Simulation summary

B2 Fe3 in P4/mbm, P = 1.5 GPa | PET-OMat-S (machine-learned potential) | mean atomic volume 8.6 A^3/atom
CaYbI4 in C2/m | r2SCAN+rVV10 shifted to the HSE06 gap | long-wavelength limit of the optical refractive index n∞ 1.90 | optical permittivity ε_opt 3.61 | refractive index at 589 nm 1.96 | zero-frequency electronic birefringence Δn(0) 0.056 | 589 nm birefringence 0.081 | Abbe's number 18
Nb2MoO8 in P1 | r2SCAN (remark: signs depend on the cell's orientation) | piezoelectric constant e11 1.10 C/m² | piezoelectric constant e12 -0.31 C/m² | piezoelectric constant e13 -0.10 C/m² | piezoelectric constant e14 0.00 C/m² | piezoelectric constant e15 0.01 C/m² | piezoelectric constant e16 0.05 C/m²
La5 Sb1 Sn2 in I4/mcm, recoil-free γ-ray resonance absorption by antimony-121 | r2SCAN | Sb Mössbauer isomer shift with respect to InSb 1.33 mm/s | Sb Mössbauer quadrupole coupling constant e²qQ -0.01 mm/s | Vzz(Sb) 0.028 ×10²¹ V/m² | Sb-site field-gradient asymmetry parameter 0.00
Pa1 Pd6 Tl1 in P4/mmm | r2SCAN | E_form -0.61 eV/atom
a-ZrO2 with an Ir3Ba metal gate | r2SCAN (remark: a learned potential made the glass) | metal work function after separation from the dielectric 2.345 eV | unrelaxed interfacial separation energy per unit area 1.797 J/m2
La3 Rh8 Y1 in R3m | r2SCAN | Vzz(Y) -0.20 ×10²¹ V/m² | Y-site field-gradient asymmetry parameter 0.00
Cu3Al in Immm, on the lattice of Au3Al | OFR2 | computed band gap Eg 0.00 eV
Ga1 Pt3 Sr2 Zn4 in P-4m2 | r2SCAN | R(450 nm) 53 % | R(550 nm) 63 % | R(633 nm) 66 % | R(650 nm) 66 %
I41/amd Sn(100) on P-421c Pd4S(110), fit 4 | r2SCAN+rVV10 | work of separation 3.10 J/m2 | minimum interfacial distance 2.58 Å | Φ(Sn) − Φ(Pd4S) -0.750 eV
La2CoRu3 in R-3m | r2SCAN | E_form -0.10 eV/atom
ZrCoSi in Pnma, (001) surface, 10.6 Å film | r2SCAN+SOC | near-Fermi-level density of states (DOS, window half-width ≈ 0.2 eV) 0.811 states/eV per atom
Fe3 Ge1 Zr2 in P63/mmc | r2SCAN | number of 4d electrons per zirconium atom in filled states 3.2 | normalized first moment of the occupied Zr 4d projected density of states about EF -2.26 eV | number of 3d electrons per iron atom in filled states 6.8 | normalized first moment of the occupied Fe 3d projected density of states about EF -2.40 eV | number of 4s electrons per germanium atom in filled states 1.4 | normalized first moment of the occupied Ge 4s projected density of states about EF -9.59 eV
WNiB in P-62m | r2SCAN | ρ 13.65 g/cm3 | E_hull (compound itself excluded from the hull) 105 meV atom⁻¹ | cohesion energy 6.55 eV/atom | total DOS at the Fermi energy 0.58 per eV per atom
Al4 Pt2 Zr1 in Pnma | r2SCAN | mean Bader atomic volume of zirconium 15.5 Å3 | mean Bader atomic volume of platinum 34.1 Å3 | mean Bader atomic volume of aluminum 8.0 Å3
Au3 Ge1 Sb1 in C2/m | r2SCAN | mean atomic volume 21.6 A^3/atom